Simulation summary

gray selenium (Se), +1.6% equibiaxial strain in (0001), other strain components zero by PET-MAD-S 1.6+D3(BJ) (machine-learned potential) (remark: doubtful: it relaxed to a cell whose proportions differ from the given one's by over 8%) -> energy relative to the unstrained structure 0.888 meV/atom, mean in-plane stress σ∥ (positive = tensile) 0.280 GPa
BeCdSSe (space group P3m1), -3.6% biaxial strain in the (0001) plane by PET-OMat-S (machine-learned potential) -> energy relative to the unstrained structure 17.60 meV/atom, mean in-plane stress σ∥ (positive = tensile) -3.800 GPa
alpha-BeSO4, (001) plane strained biaxially by +1% by SevenNet-l3i5 (machine-learned potential) -> energy relative to the unstrained structure 0.350 meV/atom, mean in-plane stress σ∥ (positive = tensile) 0.449 GPa
ordered Sc0.5In0.5N (space group P4/mmm), shear strain of +2.4% between the [001] and [110] directions by PET-MAD-S 1.6 (machine-learned potential) -> energy relative to the unstrained structure 2.961 meV/atom, σ_shear 3.264 GPa
rock-salt HfN (space group Fm-3m), +2.4% biaxial strain in the (110) plane, other dimensions held by PET-MAD-S 1.6 (machine-learned potential) -> energy relative to the unstrained structure 21.43 meV/atom, mean in-plane stress σ∥ (positive = tensile) 11.64 GPa
NiCo4Fe5 (space group P4/mmm), +1% equibiaxial strain in (001), other strain components zero by DFT-PBEsol (remark: doubtful) -> energy relative to the unstrained structure 2.776 meV/atom
ordered GeS0.5Te0.5 (space group R3m), (0001) plane strained biaxially by +0.75% by rev-vdW-DF2 -> energy relative to the unstrained structure 0.824 meV/atom, mean in-plane stress σ∥ (positive = tensile) 0.726 GPa
cubic InP (space group F-43m), uniaxial strain ε = +1.5% along [001] by DFT (LDA) -> energy relative to the unstrained structure 1.042 meV/atom, axial stress under uniaxial loading (tensile positive) 0.942 GPa
GeSiC2 (space group P-6m2), +2.25% shear strain between [11-20] and [0001] by r²SCAN+rVV10 -> energy relative to the unstrained structure 0.187 meV/atom, σ_shear 0.171 GPa
alpha′-Ag3In (space group Pm-3m), -0.5% biaxial strain in the (001) plane by DFT (r2SCAN) (remark: doubtful: the k-mesh, or the interpolation on it, may be too coarse) -> energy relative to the unstrained structure -0.410 meV/atom, mean in-plane stress σ∥ (positive = tensile) 0.330 GPa
ordered Cd0.5Hg0.5S (space group P3m1), -3.6% equibiaxial strain in (10-10), other strain components zero by DFT-PBE -> energy relative to the unstrained structure 27.47 meV/atom, mean in-plane stress σ∥ (positive = tensile) -4.855 GPa
GaBAs2 (space group P-4m2), (001) plane strained biaxially by +2.4% by DFT (LDA) -> energy relative to the unstrained structure 11.07 meV/atom, mean in-plane stress σ∥ (positive = tensile) 4.102 GPa
ordered PbSe0.5Te0.5 (space group Pm), (010) plane strained biaxially by +3% by MS2 (remark: doubtful) -> energy relative to the unstrained structure 12.57 meV/atom
Al2PAs (space group R3m), -1.5% uniaxial strain along [1-100], other dimensions held by PET-OMat-S (machine-learned potential) -> energy relative to the unstrained structure 2.244 meV/atom, axial stress under uniaxial loading (tensile positive) -2.155 GPa
MnCdTe2 (space group Cm), shear strain of +2.25% between the [100] and [010] directions by SevenNet-0+D3(BJ) (machine-learned potential) -> energy relative to the unstrained structure 0.249 meV/atom, σ_shear 0.130 GPa
antifluorite Rb2Se (space group Fm-3m), +2.4% biaxial strain in the (001) plane, other dimensions held by DFT (r2SCAN) -> energy relative to the unstrained structure 5.192 meV/atom, mean in-plane stress σ∥ (positive = tensile) 0.781 GPa